{"formula": "LiCu2Sb2", "sg": "I4/mmm, tetragonal", "xc": "r2SCAN meta-GGA", "volume of the unit cell [Å³]": 208.8, "number of formula units Z": 2}
{"formula": "Ti3Ta2C4", "sg": "C2/m, monoclinic", "xc": "r2SCAN meta-GGA", "volume of the unit cell (18 atoms) [Å³]": 207.9, "volume per atom [Å³]": 11.55}
{"formula": "Li4BeP2", "sg": "Pmm2, orthorhombic", "xc": "LAK", "volume of the unit cell [Å³]": 92.12, "number of atoms in the cell": 7, "volume per atom [Å³]": 13.16}
{"formula": "GeAs2", "sg": "Pmc21", "xc": "optB86b-vdW", "volume of the unit cell (12 atoms) [Å³]": 300.2}
{"formula": "Ag8Al", "sg": "I4/mmm, tetragonal", "xc": "r2SCAN meta-GGA", "volume of the unit cell (18 atoms) [Å³]": 306.2, "volume per atom [Å³]": 17.01}
{"formula": "YAgCuCd", "sg": "F-43m, cubic", "xc": "rSCAN", "volume of the unit cell (Z = 4) [Å³]": 311.5}
{"formula": "Ag7Au2", "sg": "I4/mmm", "xc": "EAM (force field)", "volume of the unit cell [Å³]": 304.9, "number of formula units Z": 2}
{"formula": "Sc2CuZn3", "sg": "R-3m, rhombohedral", "xc": "r2SCAN meta-GGA", "volume of the unit cell (hexagonal axes, 18 atoms) [Å³]": 289.1, "volume per atom [Å³]": 16.06}